First-principles data

When CaZn₁₀Al₂ (No. 69) is calculated with r²SCAN, the total magnetic moment is 0.00 μB per formula unit.
When HgGeF₆ (No. 148) is calculated with r²SCAN+rVV10, the net magnetisation per formula unit is 0.00 Bohr magnetons.
When Ce₂NiGa₁₂ (No. 125) is calculated with r²SCAN, the total magnetic moment is 0.00 μB per formula unit.
When Cu2HgGeSeS3 (Cm) is calculated with r²SCAN+rVV10, the net moment is 0.00 μB/formula unit.
We ran r²SCAN on Sc₅SbTe₅ (No. 8) and found that its net magnetisation per formula unit is 0.00 Bohr magnetons.
When Sc₂Ru₃RhAl₄ (No. 99) is calculated with r²SCAN, the magnetic moment per formula unit is 0.00 μB.
When La₂FeAlO₆ (No. 123) is calculated with PBEsol (remark: doubtful; another spin order may be lower), the total magnetic moment is 2.49 μB per formula unit.
We ran r²SCAN on Ni₄Zn₅As₄ (No. 215) and found that its net moment per formula unit is 0.00 μB.
We ran r²SCAN on BaMn₄F₁₁ (No. 4) and found that its net moment is 0.00 μB/formula unit.
When Mg3Rh4B2 (P2/m) is calculated with r²SCAN, the magnetic moment is 0.00 μB per formula unit.
We ran r²SCAN on Ti₂NbZnC (No. 123) and found that its total spin moment per formula unit is 0.00 μB.
When La₅Sm₃O₁₂ (No. 156) is calculated with HSE06 (remark: 4f moments left out), the total magnetic moment is 0.00 μB per formula unit.
When RuTaO₄ (No. 65) is calculated with WC, the total magnetic moment is 0.32 μB per formula unit.
When FeP₄O₁₂ (No. 62) is calculated with r²SCAN+U, the magnetic moment is 0.00 μB/formula unit.
We ran r²SCAN on BaCd₂(AsO₄)₂ (No. 148) and found that its net moment per formula unit is 0.00 μB.
When BaSrSbVO₆ (No. 6) is calculated with HSEsol (remark: another spin order may be lower), the total magnetic moment is 0.8 μB per formula unit.
We ran r²SCAN+rVV10 on LiMgCl₃ (No. 156) and found that its magnetic moment is 0.00 μB/formula unit.
We ran r²SCAN+U+rVV10 on V2O2(OH)3 (Cm) and found that its total magnetic moment is 3.0 μB/formula unit.
We ran PBEsol on Hf₂RuVO₈ (No. 35) (remark: another spin order may be lower) and found that its total spin moment is 0.86 μB/formula unit.
When SrMn2SiAs (I4mm) is calculated with r²SCAN, the net magnetic moment is 0.00 μB per formula unit.
We ran r²SCAN on TlInSnS₄ (No. 51) and found that its total magnetic moment is 0.00 μB/formula unit.
We ran r²SCANh on Ag₈Ga₈TeSe₇S₈ (No. 1) and found that its total spin moment is 0.00 μB per formula unit.
We ran PBEsol on B2 FeAl (remark: other calculations of this phase find no net moment) and found that its magnetic moment is 0.70 μB/formula unit.
When Ta₄NbRe₅ (No. 139) is calculated with r²SCAN, the magnetic moment is 0.00 μB/formula unit.